DFT results

monoclinic BeP2 [P21/c, monoclinic] / r2SCAN+SOC / intrinsic thermopower along the most conductive direction at 600 K 47 uV/K / Seebeck coefficient α without doping (second most conductive axis, T = 600 K) 186 uV/K / Seebeck coefficient α without doping (second most conductive axis, T = 900 K) 158 uV/K / 600 K undoped thermopower along the axis of third-highest σ -440 uV/K / 900 K undoped thermopower along the axis of third-highest σ -285 uV/K
amorphous Al38Nb11Te51 oxide / r2SCAN+rVV10 (remark: a learned potential made the glass) / Cahill-Watson-Pohl minimum thermal conductivity at T = 300 K 0.79 W m⁻¹ K⁻¹ / Cahill–Pohl κ_min in the high-temperature limit 0.85 W m⁻¹ K⁻¹ / longitudinal acoustic velocity 4.18 km s⁻¹ / transverse speed of sound 2.39 km s⁻¹
Co2Cu3Al3 [Pmmm] / r2SCAN / net spin moment 0.2 Bohr magnetons per atom
monoclinic Cd3Au8 [C2/m, monoclinic] / r2SCAN+SOC / calculated VBM–CBM gap 0.0 eV
orthorhombic CdBaSe2 [Pnma, orthorhombic] / Meep, on r2SCAN+rVV10 with the gap of HSE06 / metalens zone efficiency at 633 nm 67 %
Ag6AlSb [P4/mmm] / r2SCAN / bulk modulus B0 96 GPa
ScSeF [Pmmn] / G0W0+BSE / Eb^exc of the direct-exciton ground state 0.604 eV / lowest dipole-allowed exciton energy 2.976 eV / BSE refractive index at 589 nm 2.430
orthorhombic AlIr2YLa [Imm2, orthorhombic] / r2SCAN / zz component of the La electric-field-gradient tensor in its principal axis system -8.37 ×10²¹ V/m² / ηQ(La) 0.73 / magnitude of the La quadrupole coupling constant 41.7 MHz / highest La NQR frequency 8.43 MHz / zz component of the Y electric-field-gradient tensor in its principal axis system -6.61 ×10²¹ V/m² / ηQ(Y) 0.49
SnCd3SSe3 [R3m], at 1.5 GPa / r2SCAN / lowest optical phonon frequency at Γ (imaginary shown as negative) 51.06 1/cm
VO [P63mc] / N12 / formation energy -1.6 eV per atom [observed: VO (cubic, Fm-3m): formation enthalpy = -432 kJ/mol, or -2.24 eV/atom]
tetragonal AlIrTa [I4mm, tetragonal] / r2SCAN / formation energy -0.7 eV per atom
triclinic C16H12BrNO2 [P-1, triclinic] / r2SCAN+rVV10 / formation energy -0.1 eV per atom
CeRh3 [Pm-3m], neutral Rh vacancy, Rh-rich / r2SCAN / unrelaxed defect formation energy 1.51 eV / total magnetic moment change ΔM 0.0 Bohr magnetons
monoclinic In3Sc2Y2N7 [C2/m, monoclinic], Va_Y^0 center, 42-atom simulation cell, with respect to the elemental phases / r2SCAN+rVV10 / ΔEf 9.0 eV
La2O2Se [P-3m1] / HSE06 / calculated smallest valence-to-conduction band separation at the same k-point 3.63 eV / calculated band gap with SOC 3.24 eV / calculated lowest direct energy gap with spin–orbit effects 3.49 eV
tetragonal Zn9Ni2Th [I41/amd, tetragonal] / RPBE / H adsorption energy minus CO adsorption energy (RPBE) 0.88 eV
tetragonal Al4Fe8U [I4/mmm, tetragonal] / r2SCAN / unscreened Drude plasma energy 3.25 eV / smallest principal Drude plasma energy ħω_p 3.12 eV / lowest-energy plasmon 16.79 eV / plasmonic quality factor −ε1/ε2 at 633 nm 0.36 / absorptance averaged over the solar spectrum in the opaque limit 36 % / luminous transmittance T_lum for a 10 nm thin film 21 %
monoclinic RhTeCl [C2/m, monoclinic] / r2SCAN+rVV10 shifted to the HSE06 gap / calculated absorption onset energy minus bandgap 0.18 eV / threshold energy for direct absorption of 10 per micrometer 2.20 eV / α at 589 nm (direct transitions only) 7.8 per μm / ideal solar cell efficiency for a 0.5 μm thick absorber with direct absorption only 24.4 %
BaVOF5 [Pbcm] / r2SCAN / G-modulus 9.8 GPa / Young's modulus 26.7 GPa / ν 0.37 / crystallographic density Dx 4.15 g cm⁻³ / modulus of hydrostatic compression 32.1 GPa / universal anisotropy factor AU 4.5
Hf2Ni2Sn [P42/mnm] / r2SCAN / interband ε2 averaged over 800–2500 nm 40
RbKFe2Cl6 [C2/c] / r2SCAN+U+rVV10 / max. atomic-sphere spin moment ms 3.48 Bohr magnetons / stabilization energy of the best altermagnetic state over the best competing magnetic state -0.5 meV per magnetic atom
monoclinic TiZr2Pb3O9 [Cm, monoclinic], negative charge carriers (e⁻) / r2SCAN+SOC / peak thermoelectric power factor per relaxation time at 300 K 12 ×10¹⁰ W/(m K² s) / peak thermoelectric power factor per relaxation time at 600 K 26 ×10¹⁰ W/(m K² s) / peak thermoelectric power factor per relaxation time at 900 K 35 ×10¹⁰ W/(m K² s)
orthorhombic NiSrC2 (100) surface [Amm2, orthorhombic], top layer a half layer of Sr, then NiC2 / r2SCAN / isotropic surface stress f (tensile positive) 1.2 N/m
wurtzstannite CdCu2GeS4 / HSE06 / calculated smallest valence-to-conduction band separation at the same k-point 1.68 eV / calculated band gap with SOC 1.67 eV [observed: band gap = 2.05 eV (orthorhombic)]